DFT results

Compound & Symmetry & System & Theory & Remark & Result \\
\hline
Sr$_4$TiN$_4$ & P$\bar{1}$, #2 & - & r²SCAN & - & first-neighbor distance r(Ti–N) 1.95 angstrom; first-neighbor distance r(Sr–N) 2.55 angstrom \\
La(CN$_2$)Cl & P2$_1$/m, #11 & - & r²SCAN & - & electron effective mass m* 2.80 m_e \\
BaCuTeO$_6$ & P312, #149 & - & r²SCAN & - & hole effective mass in the ab plane 7.2 m_e; hole eff. mass (c direction) 7.0 m_e \\
Ge$_4$Te$_3$Se & R3m, #160 & missing tellurium atom (VTe) & r2SCAN+rVV10 with HSE06 band edges & further charges may be stable & (0/2-) charge transition level above the VBM 0.01 eV; (0/2-) charge transition level below the CBM 0.47 eV \\
NaNi$_2$O$_4$ & Pmmn, #59 & - & r2SCAN+U & - & average volume per atom 11.0 Å^3/atom \\
FeWO$_3$F$_2$ & Cmcm, #63 & - & r2SCAN+U & - & B/G 2.12; longitudinal speed of sound 5.28 km/s; shear sound velocity 2.84 km/s; average elastic wave velocity v$_m$ 3.17 km/s; Debye temp. 402 K; κ$_L$,min 1.1 W/m·K \\
ZnSiAsP & I2$_1$2$_1$2$_1$, #24 & missing silicon atom (VSi) & HSE06 & further charges may be stable & (2-/3-) charge transition level above the VBM 1.61 eV; (2-/3-) charge transition level below the CBM 0.21 eV \\
ScTiAg & Cmcm, #63 & - & r²SCAN & - & L* 79; redness (a*) -1; CIE 1976 b* coordinate 0.00; chroma in the CIE L*a*b* colour space 1 \\
Mo$_2$Si$_4$O$_7$(PO$_4$)$_4$ & P$\bar{1}$, #2 & - & HSE06 & - & ε$_∞$ 2.58; index of refraction (n) 1.61; birefringence magnitude 0.084; sub-bandgap reflectance 0.054; electronic part of the polarisability (α$_{el}$) 37.6 Å³ per formula unit \\
cubic zinc indium sulfide & Fd$\bar{3}$m, #227 & n-type conduction & HSE06 + spin-orbit coupling & - & 600 K Seebeck coefficient when doped to 1e+18 carriers per cubic centimeter -359 μV K⁻¹; 600 K Seebeck coefficient when doped to 1e+19 carriers per cubic centimeter -182 μV K⁻¹; 600 K Seebeck coefficient when doped to 1e+20 carriers per cubic centimeter -117 μV K⁻¹ \\
MnSc2Se4 & C2/m & - & r2SCAN shifted to the HSE06 gap & - & RI at 589 nm (vibration direction 25° from a) 3.23; RI at 589 nm (along b) 3.33; refractive index (589 nm, 52° from c) 3.51 \\
C$_{10}$H$_8$BrN$_3$O$_2$ & P$\bar{1}$, #2 & - & r2SCAN+rVV10 & - & mean C Bader volume 9.9 Å3; mean H Bader volume 6.5 Å3; mean O Bader volume 16.6 Å3; mean N Bader volume 10.7 Å3; mean Br Bader volume 29.2 Å3 \\